Simulation summary

We ran MACE-MPA-0 (machine-learned potential) on rhombohedral SnBa₃S₄O (R3m, #160) and found that its cell volume (hexagonal axes) is 834.8 Å³ and its number of atoms in the cell is 27. When B2 CdLa is calculated with r2SCAN+rVV10, the unit cell volume (Z = 1) is 59.86 Å³ and the volume per atom is 29.93 Å³.